- kesterite SnZnAg2Te4, temperature: 300: Boltzmann equation in the hybrid HSE06 mean lattice thermal conductivity at 300 K by the Boltzmann equation in HSE06 1.86 W/(m K), lattice thermal conductivity in its worst direction at 300 K by the Boltzmann equation in HSE06 1.83 W/(m K), ratio of the best direction's lattice thermal conductivity to the worst's at 300 K by the Boltzmann equation in HSE06 1.03, mean width of the phonons, as a share of their frequency, at 300 K by the Boltzmann equation in HSE06 3.27 %, share of the lattice thermal conductivity that is tunnelling between modes at 300 K by the Boltzmann equation in HSE06 3.98 %
- GaCuTeS in No. 9, temperature: 300: Boltzmann equation in the hybrid HSE06 mean lattice thermal conductivity at 300 K by the Boltzmann equation in HSE06 6.95 W/(m K), lattice thermal conductivity in its worst direction at 300 K by the Boltzmann equation in HSE06 5.93 W/(m K), ratio of the best direction's lattice thermal conductivity to the worst's at 300 K by the Boltzmann equation in HSE06 1.37, mean width of the phonons, as a share of their frequency, at 300 K by the Boltzmann equation in HSE06 2.23 %, share of the lattice thermal conductivity that is tunnelling between modes at 300 K by the Boltzmann equation in HSE06 1.19 %
- Ti3MnSr4O12 in No. 166, temperature: 300, grain: 50: Boltzmann equation in the hybrid HSE06 (remark: without scattering by spins) mean lattice thermal conductivity at 300 K by the Boltzmann equation in HSE06 5.76 W/(m K), lattice thermal conductivity in its worst direction at 300 K by the Boltzmann equation in HSE06 5.73 W/(m K), ratio of the best direction's lattice thermal conductivity to the worst's at 300 K by the Boltzmann equation in HSE06 1.02, mean lattice thermal conductivity in HSE06 at 300 K in grains of 50 nm 5.2 W/(m K)